[r2SCAN] Li2Mg2IrAuIn2 (space group P-4m2): width of the photon-energy range with hyperbolic dispersion = 0.00 eV, ⟨ε2^inter⟩ (800–2500 nm) = 27
[r2SCAN+rVV10 and r2SCAN] Mo2 S3 Se1 (space group P-6m2, no. 187): frequency ω of the strongest infrared-active mode = 294 cm⁻¹, IR intensity of the most intense mode = 49.5 km/mol, total infrared intensity = 118 km/mol, highest infrared-active longitudinal optical mode frequency = 468 cm⁻¹
[r2SCAN+rVV10] H3 I1 Li1 N1 (space group Cmc2_1, no. 36): mean Li on-site force constant = 47 N/m, mean N on-site force constant = 788 N/m, mean H on-site force constant = 270 N/m, mean I on-site force constant = 35 N/m
[r2SCAN] Mn1 N5 Zr3 (space group P2/m, no. 10): mass density = 5.47 g/cm^3, cohesive energy = 6.42 eV atom⁻¹
[r2SCAN] Fr2BaP2O6 (space group R-3m): Vzz(P) = -0.65 ×10²¹ V/m², phosphorus electric field gradient (EFG) asymmetry parameter = 0.00, Vzz(O) = 7.45 ×10²¹ V/m², oxygen electric field gradient (EFG) asymmetry parameter = 0.27, O quadrupolar coupling magnitude = 4.61 MHz, highest pure quadrupole resonance frequency of oxygen = 1.36 MHz
[r2SCAN] paracelsian (BaAl2Si2O8): single-crystal elastic constant C46 = -2.7 GPa
[r2SCAN+rVV10] Sr6Bi2Mg2Te5 (space group R-3m): mass density = 5.11 g/cm^3, energy relative to competing phases = 1 meV per atom, cohesive energy = 3.79 eV atom⁻¹
[r2SCAN] Al1 As1 Zr2 (space group Amm2, no. 38): worst-axis resistivity scaling figure of merit ρ0 × λ = 29.7 ×10⁻¹⁶ Ω m²
[r2SCAN+D4] K3Na2AuO2Te (space group P-4m2), +1% biaxial strain in the (001) plane: average electron effective mass = 1.02 m₀
[r2SCAN] ordered VW0.25Mo0.75 (space group Pmmm, no. 47): computed electronic band gap = 0.00 eV
[r2SCAN] Ag2 Cu1 Fr1 S2 (space group C2/m, no. 12): formation energy per atom = -0.56 eV atom⁻¹
[r2SCAN] ZnGa12Al6 (space group R-3): Vzz(Zn) = 6.11 ×10²¹ V/m², zinc electric field gradient (EFG) asymmetry parameter = 0.00, Zn quadrupolar coupling magnitude = 18.0 MHz, highest pure quadrupole resonance frequency of zinc = 5.40 MHz, Vzz(Al) = 1.37 ×10²¹ V/m², aluminum electric field gradient (EFG) asymmetry parameter = 0.53
[r2SCAN] Ba1 La1 N4 Tc1 (space group P2_1/m, no. 11): mh* (∥ b) = 4.3 m₀, hole effective mass at 8° from [101] = 6.7 m₀, hole effective mass at 19° from [10−1] = 12 m₀
[r2SCAN+U] F3 Li1 Mn1 (space group R-3, no. 148): largest local moment = 4.21 μB, net magnetization = 0.00 T, energy of the lowest non-ferromagnetic order relative to the ferromagnetic state = -2 meV per magnetic atom
[r2SCAN+rVV10] baddeleyite-type hafnium oxide (111) covered by nickel monoaluminide (110) (remark: this method failed a lab check: a work of adhesion's change between two substrates): W_sep = 1.15 J m⁻², work of adhesion (capped at twice the metal surface energy) = 1.15 J m⁻², Young's contact angle = 115 degrees
[r2SCAN+SOC] Au1 O1 (space group C2/c, no. 15), electrons as charge carriers (remark: The undoped crystal's own electrons and holes change the coefficient by 10 μV/K or more up to 10²¹ per cm³ at 300 K, up to 10²¹ at 600 K and up to 10²¹ at 900 K, and the second set's often at heavier doping and lower temperature too. Those values hang on the overlap, and on giving electrons and holes the same relaxation time. r2SCAN can close a real gap. HSE06 gives these bands a gap of 0.08 eV): S at carrier concentration 1e+18 cm⁻³ and T = 300 K = -4 μV K⁻¹, S at carrier concentration 1e+19 cm⁻³ and T = 300 K = -4 μV K⁻¹, S at carrier concentration 1e+20 cm⁻³ and T = 300 K = -8 μV K⁻¹, S at carrier concentration 1e+21 cm⁻³ and T = 300 K = -33 μV K⁻¹
[r2SCAN] Heusler Pd2HfAl (space group Fm-3m): mass density = 10.67 g/cm^3, energy relative to competing phases = -2 meV per atom, cohesive energy = 5.37 eV atom⁻¹, density of states at the Fermi level = 0.55 per eV per atom
[HSE06+SOC] Cl1 O4 Tl1 (space group Pnma, no. 62), holes in the valence band: peak relaxation-time-normalized power factor at room temperature = 8.3 ×10¹⁰ W/(m K² s), peak relaxation-time-normalized power factor at 600 K = 17 ×10¹⁰ W/(m K² s), peak relaxation-time-normalized power factor at 900 K = 25 ×10¹⁰ W/(m K² s)
[r2SCAN+SOC] As1 Li2 Na1 O4 (space group Pmn2_1, no. 31), electrons as charge carriers: S at carrier concentration 1e+18 cm⁻³ and T = 600 K = -501 μV K⁻¹, S at carrier concentration 1e+19 cm⁻³ and T = 600 K = -306 μV K⁻¹, S at carrier concentration 1e+20 cm⁻³ and T = 600 K = -130 μV K⁻¹
[MACE-MPA-0 (machine-learned potential)] LaNi2PC (space group Cmcm): lowest Γ-point phonon frequency excluding acoustic modes (imaginary reported as negative) = 94.44 cm⁻¹
[r2SCAN] Al1 C1 Ta3 (space group Cmcm, no. 63): shear modulus G = 110 GPa, Young's modulus of elasticity = 284 GPa, transverse contraction ratio = 0.29, mass density = 13.1 g/cm^3, hydrostatic bulk modulus = 218 GPa, universal anisotropy factor AU = 0.80
[r2SCAN+rVV10] I6 K1 Na1 Sn2 (space group R3, no. 146): distance to the convex hull = 37 meV per atom, cohesive energy = 2.68 eV atom⁻¹, mass density = 4.23 g/cm^3, energy of formation including the spin-orbit interaction = -0.895 eV atom⁻¹
[r2SCAN+SOC] Ga2 Mn5 V1 (space group I4/mmm, no. 139): V orbital magnetic moment (spin quantization axis along c) = -0.022 μB, V orbital magnetic moment (spin quantization axis along a) = -0.022 μB
[r2SCAN] melt-quenched amorphous La40O60, Yb_{La}, mean over sites, Fermi level at the valence band's top, against fcc Yb and double hcp La (remark: the same calculation in HSE06 failed its lab check; a learned potential made the glass; a lower structure may be missing): formation energy E^f[X^q] at q = +1 = 0.74 eV, formation energy E^f[X^q] at q = 0 = 0.86 eV